First-principles data

compound & space group & system & functional & result \\
\hline
NaAg₂PtBr₈ & P2/m & - & r²SCAN+rVV10 & reflectance (λ = 450 nm) 19 %; reflectance (λ = 550 nm) 20 %; reflectance (λ = 633 nm) 18 %; reflectance (λ = 650 nm) 19 % \\
Mg₃Ru₂Ga₃ & P6̄2m & - & HISS & average DOS within approximately ±0.4 eV of the Fermi level 0.357 states/eV per atom \\
NiZrGeAs & P4/nmm & - & vdW-DF-C09 & calculated band gap 0.00 eV \\
CdPb3Te4 & Pmm2 & on the lattice of CdHg3Te4 & PET-OMat-S (machine-learned potential) & frequency of the lowest Γ-point optical mode (negative values denote imaginary frequencies) -32.48 1/cm \\